crystal & space group & system & theory & result \\
\hline
AgAlTe4Zn2 & I-42m & under 1.5 GPa & PET-MAD-S 1.6+D3(BJ) (machine-learned potential) & lowest optical phonon frequency at Γ (imaginary shown as negative) 37.46 1/cm \\
GaNb2P & R-3m & - & HSE12 & lowest optical phonon frequency at Γ (imaginary shown as negative) 167.6 1/cm \\
CGe9Si2 & P3m1 & - & DFT-PBEsol & lowest optical phonon frequency at Γ (imaginary shown as negative) 43.29 1/cm \\
AgBS2 & C2/m & - & DFT-r2SCAN & lowest optical phonon frequency at Γ (imaginary shown as negative) 70.38 1/cm \\
rhombohedral Ba2BiO6Ta & - & (10-10) in-plane biaxial strain of +2% & DFT-r2SCAN & lowest optical phonon frequency at Γ (imaginary shown as negative) 35.64 1/cm; average high-frequency dielectric constant 5.162; mean long-wavelength refractive index 2.272 \\
chalcopyrite copper gallium sulfide & - & -3% strain along the [110] axis, no transverse cell relaxation & PET-OMat-S (machine-learned potential) & lowest optical phonon frequency at Γ (imaginary shown as negative) 72.73 1/cm \\
BaScSiF & P4/nmm & +0.75% biaxial strain in the (100) plane & DFT-HSE06 & lowest optical phonon frequency at Γ (imaginary shown as negative) 57.99 1/cm \\
BaCa3Ge4Zn4 & C2/m & -2.4% uniaxial strain parallel to [001] & DFT-PBEsol & lowest optical phonon frequency at Γ (imaginary shown as negative) 51.15 1/cm \\
Li4S4Ti & I-42m & - & DFT-PBEsol & lowest optical phonon frequency at Γ (imaginary shown as negative) 109.2 1/cm \\
kesterite-type Ag2GeS4Zn & - & - & DFT-HSE06 & lowest optical phonon frequency at Γ (imaginary shown as negative) 37.33 1/cm \\
Co2PbSn3 & Fmm2 & - & PET-OMat-S (machine-learned potential) & lowest optical phonon frequency at Γ (imaginary shown as negative) 86.41 1/cm \\
SSeSi & C2/m & under 3 GPa & r2SCAN+D3(BJ) & lowest optical phonon frequency at Γ (imaginary shown as negative) 91.36 1/cm \\
LuO3Sc & P-6m2 & - & DFT-PBEsol & lowest optical phonon frequency at Γ (imaginary shown as negative) 143.5 1/cm; average high-frequency dielectric constant 3.898; mean long-wavelength refractive index 1.974; optical birefringence (extraordinary minus ordinary) 0.327 \\
eta-AuSn4 & Ccce & +1.5% uniaxial strain along [100] & MACE-MPA-0 (machine-learned potential) & lowest optical phonon frequency at Γ (imaginary shown as negative) 12.62 1/cm \\
Au3S4Ta & P-43m & - & DFT-r2SCAN & lowest optical phonon frequency at Γ (imaginary shown as negative) 13.21 1/cm \\
Cu2GaNi2Zr & Imm2 & +1% equibiaxial strain in (001), other strain components zero & DFT-PBEsol & lowest optical phonon frequency at Γ (imaginary shown as negative) 65.10 1/cm \\